First-principles data

WC run on trigonal YGa2N3 (P-3m1) finished: unit cell volume = 66.53 Å³, number of atoms in the cell = 6
GGA-PBE run on rutile SnO2 (P42/mnm) finished: unit cell volume (6 atoms) = 74.98 Å³
GGA-PBEsol run on Ta12CrGa5C6 (P-62m) finished: volume of the unit cell = 333.6 Å³, number of formula units Z = 1
r²SCAN run on triclinic Gd11CuSiS15 (P1) finished: unit cell volume (28 atoms) = 603.1 Å³
r2SCAN+rVV10 run on tetragonal Ta3O7 (I-4m2) finished: conventional cell volume (20 atoms) = 270.8 Å³, volume per atom = 13.54 Å³
CHGNet 0.3.0 (machine-learned potential) run on TiPtAl2 (Fm-3m) finished: volume of the conventional unit cell (16 atoms) = 238.1 Å³
SevenNet-l3i5 (machine-learned potential) run on hexagonal CdS (P63mc) finished: unit cell volume = 209.8 Å³, number of formula units Z = 4
LDA run on cubic Ba2CdSeO6 (Fm-3m) finished: cell volume V (40 atoms) = 536.4 Å³, volume per atom = 13.41 Å³
r²SCAN run on trigonal SnSbTe (P-3m1) finished: unit cell volume (Z = 2) = 209.8 Å³
GGA-PBEsol run on rhombohedral RbPbBr3 (R-3c) finished: unit cell volume (hexagonal axes, 30 atoms) = 1145 Å³
MACE-MPA-0 (machine-learned potential) run on orthorhombic Fe3CoB4 (Pmn21) finished: unit-cell volume = 124.0 Å³, number of atoms in the cell = 16
MACE-MPA-0 (machine-learned potential) run on orthorhombic MgCdInBi (Pmmm) (remark: doubtful: it relaxed to a cell whose proportions differ from the given one's by over 8%) finished: unit cell volume (4 atoms) = 104.4 Å³, volume per atom = 26.10 Å³
PET-MAD-S 1.6+D3(BJ) (machine-learned potential) run on orthorhombic In3Al2Sb2As3 (Imm2) finished: cell volume = 562.0 Å³, number of formula units Z = 2, volume per atom = 28.10 Å³
r²SCAN run on wurtzite GaP finished: volume of the unit cell (4 atoms) = 81.04 Å³
HSE run on BiInTe (P-3m1) finished: conventional cell volume (6 atoms) = 227.0 Å³
r2SCAN+rVV10 run on tetragonal FrNa2NbS4 (I-42m) finished: unit cell volume = 473.0 Å³, number of formula units Z = 2
r²SCAN run on tetragonal Ir2Ni4In2BC (I4/mmm) finished: volume of the conventional unit cell = 250.3 Å³, number of atoms in the cell = 20
rVV10 run on cohenite (Fe3C) finished: cell volume (16 atoms) = 153.3 Å³, volume per atom = 9.580 Å³
LDA run on kagome FeGe finished: unit-cell volume = 80.11 Å³, number of formula units Z = 3
r2SCAN+rVV10 run on rhombohedral ThMo6Te6Se2 (R-3) finished: unit cell volume (hexagonal axes) = 1069 Å³, number of atoms in the cell = 45
r²SCAN run on hexagonal Dy2Mn3Co7 (P-6m2) finished: cell volume (Z = 1) = 174.0 Å³
revTPSS run on cubic LaAlO3 finished: volume of the unit cell (5 atoms) = 54.38 Å³
LDA run on trigonal In3Al3PSb5 (P3m1) finished: volume of the unit cell = 355.6 Å³, number of atoms in the cell = 12
PBE+D3(BJ) run on 2H-GaSb finished: unit cell volume (4 atoms) = 117.3 Å³, volume per atom = 29.33 Å³
r²SCAN run on monoclinic ScZr23N32 (Pm) finished: unit-cell volume = 695.0 Å³, number of atoms in the cell = 56
PET-OMat-S (machine-learned potential) run on trigonal MnFeNi (P3m1) finished: unit cell volume (Z = 1) = 32.09 Å³, volume per atom = 10.70 Å³
AM05 run on Sr2TiSnO6 (P4/mmm) finished: cell volume = 127.9 Å³, number of atoms in the cell = 10
LDA run on monoclinic K2TlInSb2 (Cm) finished: unit cell volume (12 atoms) = 409.9 Å³
r2SCAN+rVV10 run on triclinic KCrBr3 (P-1) finished: volume of the unit cell = 290.1 Å³, number of formula units Z = 2
LAK run on PdTe2 (P-3m1) finished: cell volume V (3 atoms) = 83.17 Å³
PET-OMAD-S (machine-learned potential) run on monoclinic FeSbTe (P21/c) finished: volume of the conventional unit cell = 238.5 Å³, number of atoms in the cell = 12
r²SCAN run on CrMnB3 (Cmcm) finished: unit cell volume (20 atoms) = 161.0 Å³, volume per atom = 8.050 Å³